First-principles data

According to r2SCAN+rVV10, SnTiMoS5Se (Cm) (remark: doubtful: the cell and its end members may not have kept one structure) has an alloy formation enthalpy from the Cm parent compounds SnTi2S5Se and SnMo2S5Se of 67.28 meV atom⁻¹.